DFT results

| Compound | Space group | System | Functional | Remark | Result |
|---|---|---|---|---|---|
| KMgH3(110)/RuSi(110) | - | - | r2SCAN+rVV10 | - | work of separation 1.67 J m-2; closest atomic contact across the interface 1.54 Å; interface dipole -1.27 eV |
| orthorhombic Sr3Pt2Zn9 | No. 71 | - | DFT (r2SCAN) | - | avg. Bader charge (Sr) 1.34 e; avg. Bader charge (Pt) -1.25 e; avg. Bader charge (Zn) -0.17 e |
| (0001) palmierite-type Ba3V2O8 surface | - | - | band alignment in G0W0 (on r2SCAN's bands) | - | G0W0 ionization potential of the most stable surface 5.86 eV; EA (G0W0, most stable surface) -0.30 eV |
| trigonal MgGeTeO6 | No. 163 | germanium vacancy (V_Ge) | hybrid DFT (HSE06) | - | (-3/-2) defect level above the top of the valence band 3.46 eV; (-3/-2) defect level below the bottom of the conduction band 1.27 eV; (-4/-3) defect level above the top of the valence band 3.56 eV; (-4/-3) defect level below the bottom of the conduction band 1.17 eV |
| (112) tetragonal LaRhP surface | No. 109 | P termination above La | DFT (r2SCAN) | - | electron work function 3.55 eV |
| HgZn3Te4 | Pmn21 | interstitial Ga | a hydrogen-like model (on r2SCAN+rVV10's band mass) | a hydrogen-like estimate | E_C − E_D (DD-RSH-CAM) 0.01 eV; DD-RSH-CAM depth of the defect's deepest level from the nearer band edge 0.01 eV |
| vacancy-ordered double perovskite Cs2PtBr6 | Fm-3m | - | r2SCAN+rVV10 | - | elastic constant C11 23.7 GPa; elastic constant C12 11.5 GPa; elastic constant C44 11.5 GPa |
| monoclinic La2Fe | No. 12 | - | DFT (r2SCAN) | - | μ_Fe 2.53 μ_B |
| alpha-Ti | P63/mmc | +1.5% shear strain between [11-20] and [1-100] | PET-OMat-S (machine-learned potential) | without LO-TO splitting | maximum zone-center phonon frequency (no LO-TO splitting) 217 cm-1 |
| Sc2C(0001)/hexagonal Co(0001) | - | - | r2SCAN+rVV10 | - | work of separation 4.06 J m-2; closest atomic contact across the interface 2.60 Å; contact potential -0.73 eV |
| triclinic Ta3V5O20 | No. 1 | - | r2SCAN+U | - | ε(0) 38.2 |
| cubic K4NaMg3F12 | No. 229 | - | DFT (r2SCAN) | - | minimum Mg–F interatomic distance 1.90 Å; minimum Na–F interatomic distance 2.16 Å; minimum K–F interatomic distance 2.87 Å |
| tetragonal Am2Ti2O5S2 | No. 139 | - | DFT (r2SCAN) | - | Ti-site V_zz 2.50 ×10²¹ V/m²; asymmetry parameter η of the Ti EFG tensor 0.00; Ti NQCC (absolute value) 15.0 MHz; highest Ti NQR frequency 3.21 MHz; S-site V_zz 0.38 ×10²¹ V/m²; asymmetry parameter η of the S EFG tensor 0.00 |
| rhombohedral RbBrF2 | No. 166 | ε_biax = -2.25% in the (0001) plane | PBEsol+D3(BJ) | - | lowest Γ-point phonon frequency excluding acoustic modes (imaginary reported as negative) 80.36 cm-1; average ε_∞ 2.251; directionally averaged long-wavelength refractive index 1.500; optical birefringence (extraordinary minus ordinary) 0.208 |
| tetragonal Ni3P | - | - | rev-vdW-DF2 | - | total magnetic moment per atom 0.00 μB per atom |
| BaTi4O9 | Pmmn | interstitial Ba | r2SCAN with HSE06 band edges | further charges may be stable | number of unpaired electrons in the +2 charge state 0.00; number of unpaired electrons in the +1 charge state 1 |
| Si2Te | Cmcm | - | HSE06 + SOC | - | undoped c-axis Seebeck coefficient at 300 K -195 μV/K; undoped c-axis Seebeck coefficient at 600 K -173 μV/K; undoped c-axis Seebeck coefficient at 900 K -207 μV/K |
| monoclinic LiMnIn4S8 | No. 8 | - | DFT (r2SCAN) | - | Mn 3d projected DOS at the Fermi level (states/eV per Mn atom) 0.057; In 5s projected DOS at the Fermi level (states/eV per In atom) 0.00; In 5p projected DOS at the Fermi level (states/eV per In atom) 0.001; S 3p projected DOS at the Fermi level (states/eV per S atom) 0.018 |
| AgCd2GaS4 | Pmn21 | Ag 3d5/2 core level | hybrid DFT (HSE06) | - | binding energy relative to the valence band maximum 364.52 eV |
| triclinic CuMg3V16O36 | No. 1 | - | r2SCAN+U | - | ρ_calc 3.91 g/cc; energy above the convex hull of competing phases 69 meV atom⁻¹ |
| trigonal FeBPO4(OH)2 | No. 154 | - | r2SCAN+U | - | DOS effective mass m_d* of the conduction band 13 m₀; effective density of states for electrons at T = 300 K 1.1e+21 cm^-3; energy distance to the next-lowest conduction band with the same spin orientation 0.00 eV; E_CBM(opposite spin) − E_CBM 0.50 eV; hole effective mass m_h* 14 m₀; valence-band density-of-states effective mass 11 m₀ |
| MnTiO3(01-12)/AlP(110) heterointerface | - | - | r2SCAN+rVV10 with HSE06 band edges | - | valence band lineup (MnTiO3 measured from AlP) -1.07 eV; conduction band lineup (MnTiO3 measured from AlP) 0.0249 eV |
| orthorhombic BiNbO4 | No. 36 | [010] axis strained by +2.25%, remaining dimensions unchanged | DFT (r2SCAN) | - | lowest Γ-point phonon frequency excluding acoustic modes (imaginary reported as negative) -123.0 cm-1; average ε_∞ 5.837; directionally averaged long-wavelength refractive index 2.416 |
| orthorhombic FrZnI3 | No. 36 | - | r2SCAN+rVV10 | without LO-TO splitting | maximum zone-center phonon frequency (no LO-TO splitting) 197 cm-1 |